We ran r²SCAN+D4 on cubic AuGeSb (space group P213) and found that its magnetic moment is 0.00 μB/formula unit.
We ran LDA on tetragonal Co3Zn (space group P4/mmm) and found that its magnetic moment per formula unit is 4.22 μB.
We ran r2SCAN on PbPd2TiO5 (space group Cmmm) and found that its total spin moment per formula unit is 0.00 μB.
When orthorhombic BeNiCr2O5 (space group Pbam) is calculated with r2SCAN, the total magnetic moment is 0.00 μB per formula unit.
We ran r2SCAN on Ca2InN (space group Cmcm) and found that its magnetic moment per formula unit is 0.00 μB.
We ran r2SCAN on cubic Sc3GaC (space group Pm-3m) and found that its net magnetic moment is 0.00 μB/formula unit.
When rhombohedral Bi4CuSnIr7Te3Se8 (space group R3) is calculated with r2SCAN, the net magnetisation per formula unit is 0.00 Bohr magnetons.
When orthorhombic FeRhCu4 (space group Amm2) is calculated with PBEsol (remark: another spin order may be lower), the magnetic moment per formula unit is 3.18 μB.